Computed values

When rhombohedral SrCa2Zn2Ga2 in #166 is calculated with r2SCAN, the modulus of rigidity (G) is 25.9 GPa, the Young modulus is 62.1 GPa, the Poisson's ratio is 0.20, the ρ is 4.06 g/cm3, the modulus of hydrostatic compression is 30.2 GPa and the A_U is 1.4. When rhombohedral Ba2Ni2Rh in #166 is calculated with r²SCAN+rVV10, the modulus of rigidity (G) is 11.8 GPa, the Young modulus is 31.7 GPa, the Poisson's ratio is 0.35, the ρ is 5.83 g/cm3, the modulus of hydrostatic compression is 27.7 GPa and the A_U is 45. We ran HSE06 on BaIrSiO6 in P312 (on the lattice of BaIrGeO6) and found that its net magnetic moment μ is 0.33 μB per atom. We ran r²SCAN + spin-orbit coupling on holes in Lu2Si2O7 in P21/c and found that its S (300 K, doping 1e+18 cm⁻³) is 692 μV/K, its S (300 K, doping 1e+19 cm⁻³) is 494 μV/K, its S (300 K, doping 1e+20 cm⁻³) is 301 μV/K and its S (300 K, doping 1e+21 cm⁻³) is 135 μV/K. When Mn at infinite dilution in tetragonal NiPt3 in #123 is calculated with r2SCAN (remark: it replaces Pt), the solution enthalpy at the solid solubility limit is 0.37 eV, the solute-induced volume change is -1.0 Å³ per solute atom and the impurity moment μ_imp is -4.1 μB. We ran r2SCAN on monoclinic Sc2Hf3TaN6 in #12 and found that its V/N is 11.3 Å³/atom. When monoclinic AuAs4 in #14 is calculated with r2SCAN, the smallest arsenic–arsenic separation d_min is 2.46 Å and the d_NN(Au–As) is 2.61 Å. We ran r2SCAN on trigonal MgPtNpO6 in #163 and found that its Mg-site V_zz is 0.00 ×10²¹ V/m², its O-site V_zz is 11.3 ×10²¹ V/m², its (V_xx − V_yy)/V_zz at the O site is 0.59, its modulus of the oxygen nuclear quadrupole coupling e²Qq/h is 6.97 MHz and its highest O NQR frequency is 1.97 MHz. We ran r²SCAN with HSE06 band edges on a nitrogen-on-oxygen substitution in monoclinic Zr(PO4)F in #15 (8f lattice site located at 0.16, 0.01, 0.41) and found that its no-phonon line energy for electron trapping by the defect in charge state 0 is 3.34 eV, its relaxation energy E_rel (electron capture, initial charge 0) is 1.57 eV, its mean phonon energy ħω for electron capture at q = 0 is 78 meV, its lower bound on the HR factor for electron capture at charge 0 is 20.0, its classical electron capture barrier for charge state 0 is 0.50 eV and its luminescence peak if a centre of charge 0 captures an electron radiatively is 1.77 eV. We ran r2SCAN on the L12 TiCo3 (111) surface (TiCo3 termination above TiCo3) and found that its mean in-plane tensile surface stress is 2.1 N/m. When monoclinic Ag2Be2F7 in #12 is calculated with r2SCAN, the highest spin moment in any atom-centred sphere is 0.33 μB. When orthorhombic Mg8Au3Sn2 in #65 is calculated with r2SCAN, the ε_2 at 0.5 eV excluding the intraband (Drude) term is 46, the ε_2 at 0.75 eV excluding the intraband (Drude) term is 39, the ε_2 at 1 eV excluding the intraband (Drude) term is 46, the ε_2 at 1.25 eV excluding the intraband (Drude) term is 31, the ε_2 at 1.5 eV excluding the intraband (Drude) term is 22 and the ε_2 at 2 eV excluding the intraband (Drude) term is 15.